Simulation summary

[r²SCAN] Ni9Zn2Ga [P4/mmm, no. 123]: mean atomic volume = 11.0 Å^3/atom
[r²SCAN] TaNb14Sb [P4/mmm, no. 123]: mean atomic volume = 18.3 Å^3/atom
[r²SCAN] Ba4SrIn6 [P-6m2, no. 187]: mean atomic volume = 36.1 Å^3/atom
[r²SCAN] stannite Cu2HgSiTe4: mean atomic volume = 28.0 Å^3/atom
[r²SCAN] LaPd8Pt4 [I4/mmm]: mean atomic volume = 16.8 Å^3/atom
[HSE06] Ta3W2V [P4/mmm, no. 123]: mean atomic volume = 16.5 Å^3/atom
[PET-OMat-S (machine-learned potential)] TiWPt2Si2 [P2_1/m, no. 11]: mean atomic volume = 14.8 Å^3/atom
[r²SCAN] LaSeS [Pnma, no. 62]: mean atomic volume = 24.6 Å^3/atom